compound & symmetry & theory & result \\
\hline
orthorhombic SrAl$_{2}$Se$_{2}$S$_{2}$ & No. 66 & r²SCAN+rVV10 & nearest-neighbour bond length d(Al–S) 2.25 Å; nearest-neighbour bond length d(Al–Se) 2.40 Å; nearest-neighbour bond length d(Sr–S) 3.18 Å \\
rhombohedral Ra$_{4}$Mn$_{3}$AmO$_{12}$ & No. 166 & r²SCAN+U & nearest-neighbour bond length d(Mn–O) 1.90 Å; nearest-neighbour bond length d(Am–O) 2.20 Å; nearest-neighbour bond length d(Ra–O) 2.91 Å \\
tetragonal Cr$_{2}$Ni$_{9}$Ga & No. 123 & r2SCAN & nearest-neighbour bond length d(Cr–Ni) 2.49 Å; nearest-neighbour bond length d(Ni–Ga) 2.49 Å; shortest Ni–Ni bond length 2.49 Å \\
monoclinic Ba$_{2}$NpNbO$_{6}$ & No. 12 & r2SCAN & nearest-neighbour bond length d(Nb–O) 2.01 Å; nearest-neighbour bond length d(Np–O) 2.31 Å; nearest-neighbour bond length d(Ba–O) 2.76 Å \\